DFT results

When LaScPd<sub>2</sub>Si<sub>2</sub> (P-3m1) is calculated with r2SCAN, the La 5d orbital occupancy per atom is 2.0, the occupied La 5d band center relative to the Fermi level is -2.20 eV, the La 4f orbital occupancy per atom is 0.2, the occupied La 4f band center relative to the Fermi level is -1.59 eV, the Sc 3d orbital occupancy per atom is 1.8 and the occupied Sc 3d band center relative to the Fermi level is -2.42 eV. When FrH<sub>2</sub>Cl (Pmmn) is calculated with r2SCAN+rVV10, the electron m* (∥ a) is 0.36 m0, the electron effective mass along b is 0.39 m0 and the electron effective mass along the c axis is 1.1 m0.